With r2SCAN, we obtain for a (011) slab of Ca₂Zn₇Ga in Amm2 a specific surface energy of 0.90 J m⁻².

With r2SCAN, we obtain for a (120) slab of Cs₄Bi₃O₂F₁₅ in Pmm2 (remark: perhaps lowered by a distortion) a specific surface energy of 0.08 J m⁻².

Calculations on a (101̄) slab of Sc₁₃Ru₇IrPt₆Si in P1 with r2SCAN yield a specific surface energy of 2.04 J m⁻².

Calculations on a (110) slab of antifluorite Rb₂O (4.7 Å film) with r2SCAN yield a specific surface energy of 0.25 J m⁻².

With r2SCAN, we obtain for the (10-11) surface of KZnN in P63/mmc a specific surface energy of 0.41 J m⁻².

Calculations on the (102) surface of LiSrBi in Pnma with r2SCAN+rVV10 yield a specific surface energy of 0.73 J m⁻².

Calculations on the (110) surface of B2 PdCu in Pm-3m (ending in PdCu over PdCu) with r2SCAN yield a specific surface energy of 1.64 J m⁻².

With PBEsol, we obtain for the (10-11) surface of FeCo4 in P-3m1 (8.5 Å film) a specific surface energy of 2.81 J m⁻².

Calculations on the (021) surface of AlICl2 in C2/m with r2SCAN+rVV10 yield a specific surface energy of 0.08 J m⁻².

With r2SCAN+U, we obtain for a (010) slab of BiCoO(AsO₄) in P1̄ (terminated by half a plane of O over Co) a specific surface energy of 0.80 J m⁻².

Calculations on a (112) slab of TaFeP in Pnma (no spin) with r2SCAN yield a specific surface energy of 2.44 J m⁻².

With r2SCAN, we obtain for a (112̄3) slab of W₉C₄ in R32 a specific surface energy of 3.09 J m⁻².